When Sr3Sc3Sb4 in P21/m is calculated with DFT (r2SCAN), the volume of the unit cell (Z = 2) is 629.0 Å³ and the volume per atom is 31.45 Å³.